First-principles data

Within our DFT code (r2SCAN), SnS grown at 340 °C (anion share 1) with Na at a doping level of 10^18.46 cm⁻³ (remark: in holes, at the solubility limit) is found to have a common logarithm of the doping limit per cubic centimetre of 20.19.
SnSe, doped with 10^18.1 cm⁻³ Na, grown at 300 °C with anion share 1 was studied in HSE (33% exact exchange) defect energies in mass action (remark: in holes, at the solubility limit), where its common logarithm of the doping limit per cubic centimetre equals 18.76.
Within VASP (PBEsol with hybrid band edges), MoTe₂–MoSe₂ alloy (10% MoSe₂) doped with Nb to 10^20.2 cm⁻³, grown at 675 °C, anion share 0.6 and a hydrogen partial pressure of 10^−0.5 bar, with a post-growth anneal at 650 °C (remark: in holes, at the solubility limit) is found to have a common logarithm of the doping limit per cubic centimetre of 21.15.
ZnTe grown at 520 °C (anion share 1) with Ag at a doping level of 10^16.9 cm⁻³ was studied in our DFT code (r2SCAN) (remark: in holes, at the solubility limit), where its common logarithm of the doping limit per cubic centimetre equals 19.69.
Within VASP (PBEsol), aluminum-doped 4H-SiC with a doping concentration of 10^18.25 cm⁻³, annealed at 1200 °C after growth at 1300 °C, an anion share of 1 and a hydrogen pressure of 10^−1 bar (remark: hydrogen from H2 or its compound with the anion, whichever gives it the lower chemical potential; in holes, at the solubility limit) is found to have a common logarithm of the doping limit per cubic centimetre of 18.94.
4H-SiC, doped with 10^20.5 cm⁻³ Al, grown at 1450 °C with anion share 1 and 10^−1 bar of hydrogen, annealed at 1200 °C was studied in VASP (PBEsol with hybrid band edges) (remark: hydrogen from H2 or its compound with the anion, whichever gives it the lower chemical potential; in holes, at the solubility limit), where its common logarithm of the doping limit per cubic centimetre equals 16.74.
Within VASP (PBEsol with hybrid band edges), beryllium-doped GaAs with a dopant concentration of 10^15.4 cm⁻³, annealed at 450 °C after growth at 625 °C, an anion share of 0.5 and a hydrogen partial pressure of 10^−1 bar (remark: in holes, at the solubility limit) is found to have a common logarithm of the doping limit per cubic centimetre of 19.60.
AlSb grown at 525 °C (anion share 0.2) with Si at a doping level of 10^18.5 cm⁻³ was studied in VASP (PBEsol) (remark: in holes, at the solubility limit), where its common logarithm of the doping limit per cubic centimetre equals 18.90.
Within our DFT code (r2SCAN), 4H-SiC, doped with 10^18 cm⁻³ Ga, grown at 1900 °C with anion share 0.8 (remark: in holes, at the solubility limit) is found to have a common logarithm of the doping limit per cubic centimetre of 18.68.
BAs grown at 850 °C (anion share 0.6) with Be at a doping level of 10^19.7 cm⁻³ was studied in our DFT code (r2SCAN) (remark: in holes, at the solubility limit), where its common logarithm of the doping limit per cubic centimetre equals 19.41.
GaSe grown at 900 °C (anion share 1) with Zn at a doping level of 10^16.5 cm⁻³ was studied in VASP (PBEsol with hybrid band edges) (remark: in holes, at the solubility limit), where its common logarithm of the doping limit per cubic centimetre equals 15.69.
gallium-doped germanium grown at 600 °C with a dopant concentration of 10^20.18 cm⁻³ was studied in our DFT code (r2SCAN) (remark: in holes, at the solubility limit), where its common logarithm of the doping limit per cubic centimetre equals 20.75.